DFT results

Formula  Space group  Theory  Permittivity at 633 nm (ε1)  Permittivity at 633 nm (ε2)
RhPt2B  Cm  DFT-r2SCAN  -9.6  20